Simulation summary

r2SCAN+rVV10 gives C₁₉H₁₄O₃ in P-1 a conduction-band density-of-states effective mass of 4.1 m_0, an electron effective density of states (Nc) at 300 K of 2.1e+20 cm⁻³, a CB1–CB2 separation of 0.12 eV, an effective mass of holes of 4.6 m_0, a hole DOS mass mdh of 4.3 m_0 and a 300 K effective density of valence-band states NV of 2.2e+20 cm⁻³.
r2SCAN+U gives Sn3MoF9 in Cc a conduction-band density-of-states effective mass of 2.8 m_0, an electron effective density of states (Nc) at 300 K of 1.2e+20 cm⁻³, an energy separation to the next conduction band of the same spin of 0.00 eV, a ΔE from CBM to opposite-spin CBM of 0.00 eV, an effective mass of holes of 10 m_0 and a hole DOS mass mdh of 6.8 m_0.
r2SCAN+U predicts that SrLaTiO₄ in Aem2 has a conduction-band density-of-states effective mass of 1.1 m_0, an electron effective density of states (Nc) at 300 K of 2.8e+19 cm⁻³, an energy separation to the next conduction band of the same spin of 0.31 eV, a ΔE from CBM to opposite-spin CBM of 0.12 eV, an effective mass of holes of 2.4 m_0 and a hole DOS mass mdh of 8.2 m_0.
r2SCAN predicts that PbZn₂(BO₃)₂ in Pccn has a conduction-band density-of-states effective mass of 0.75 m_0, an electron effective density of states (Nc) at 300 K of 1.6e+19 cm⁻³, a CB1–CB2 separation of 0.46 eV, an effective mass of holes of 2.4 m_0, a hole DOS mass mdh of 4.2 m_0 and a 300 K effective density of valence-band states NV of 2.2e+20 cm⁻³.
r2SCAN+rVV10 predicts that C₁₃H₂₀ClN₃O₂ in P-1 has a conduction-band density-of-states effective mass of 5.9 m_0, an electron effective density of states (Nc) at 300 K of 3.6e+20 cm⁻³, a CB1–CB2 separation of 0.34 eV, a hole DOS mass mdh of 14 m_0, a 300 K effective density of valence-band states NV of 1.3e+21 cm⁻³ and a splitting of the top two valence bands of 0.11 eV.
r2SCAN+U gives Ca₂U₂O₇ in P-1 a conduction-band density-of-states effective mass of 3.2 m_0, an electron effective density of states (Nc) at 300 K of 1.4e+20 cm⁻³, an energy separation to the next conduction band of the same spin of 0.09 eV, a ΔE from CBM to opposite-spin CBM of 0.52 eV, a hole DOS mass mdh of 17 m_0 and a 300 K effective density of valence-band states NV of 1.8e+21 cm⁻³.
r2SCAN gives La(SO₄)Br in C2/m a conduction-band density-of-states effective mass of 20 m_0, an electron effective density of states (Nc) at 300 K of 2.3e+21 cm⁻³, a CB1–CB2 separation of 0.00 eV, an effective mass of holes of 1.2 m_0, a hole DOS mass mdh of 9.4 m_0 and a 300 K effective density of valence-band states NV of 7.2e+20 cm⁻³.
r2SCAN gives NaBrF₆ in R-3 a conduction-band density-of-states effective mass of 19 m_0, an electron effective density of states (Nc) at 300 K of 2e+21 cm⁻³, a CB1–CB2 separation of 0.01 eV, an effective mass of holes of 24 m_0, a hole DOS mass mdh of 33 m_0 and a 300 K effective density of valence-band states NV of 4.8e+21 cm⁻³.
r2SCAN+rVV10 gives C6H7O2P in Pna21 a conduction-band density-of-states effective mass of 5.3 m_0, an electron effective density of states (Nc) at 300 K of 3.1e+20 cm⁻³, a CB1–CB2 separation of 0.00 eV, an effective mass of holes of 4.2 m_0, a hole DOS mass mdh of 12 m_0 and a 300 K effective density of valence-band states NV of 1e+21 cm⁻³.
r2SCAN gives LuBi2O4Cl in P4/mmm a conduction-band density-of-states effective mass of 0.29 m_0, an electron effective density of states (Nc) at 300 K of 3.9e+18 cm⁻³, a CB1–CB2 separation of 2.29 eV, an effective mass of holes of 1.0 m_0, a hole DOS mass mdh of 2.1 m_0 and a 300 K effective density of valence-band states NV of 7.8e+19 cm⁻³.
r2SCAN gives FrY₂F₇ in Cmmm a conduction-band density-of-states effective mass of 0.52 m_0, an electron effective density of states (Nc) at 300 K of 9.5e+18 cm⁻³, a CB1–CB2 separation of 0.96 eV, an effective mass of holes of 4.0 m_0, a hole DOS mass mdh of 6.6 m_0 and a 300 K effective density of valence-band states NV of 4.3e+20 cm⁻³.
r2SCAN gives SrNdH5 in I41md a conduction-band density-of-states effective mass of 0.78 m_0, an electron effective density of states (Nc) at 300 K of 1.7e+19 cm⁻³, a CB1–CB2 separation of 2.12 eV, an effective mass of holes of 0.31 m_0, a hole DOS mass mdh of 0.30 m_0 and a 300 K effective density of valence-band states NV of 4.1e+18 cm⁻³.